Computed values

Q: What does DFT-PBEsol give for Te substituting for Pt in PtN2 in Pa-3 (1 in 8)?
A: The substitution energy is 3.81 eV.

Q: What does a learned potential give for glassy Te79Sb12Ga9?
A: The ρ is 5.801 g/cm³, the atomic number density ρ_0 is 28.707 atoms/nm³ and the mean coordination number (MCN) is 2.806.

Task: estimate the AMSET without the carriers' screening of phonons (r2SCAN's bands fitted to HSE06's, with spin-orbit coupling) result for KIn3Se4 in I422 (temperature: 600, bands: hse06, carriers: electrons, doping: 19).
Answer: μ_n at 600 K from AMSET 7 cm²/(V s), electron mobility μ_e at 600 K along the second-highest-mobility axis (AMSET) 4 cm²/(V s), polar optical phonon (POP) fraction of intrinsic electron scattering at 600 K 97 %, inverse electron lifetime due to polar phonons in the impurity-free crystal at 600 K 525.8 per ps, electron drift mobility μ computed using AMSET at a carrier density of 10¹⁹ cm⁻³ and 600 K 7 cm²/(V s) and AMSET n-type conductivity at 600 K for n = 10¹⁹ cm⁻³ 11 S/cm

Task: estimate the r2SCAN+rVV10 with HSE06 band edges result for a substitutional Cl impurity at the F site (Cl_F) in RhSF in P3m1 (in the growth limit that most favours this defect).
Answer: defect formation energy ΔH_D,q (q = 0, E_F = E_V) 0.39 eV